Calculated properties

La3HfSc2Ga6 in Cmmm
functional: HSE06
volume of the unit cell (24 atoms): 537.6 Å³
volume per atom: 22.40 Å³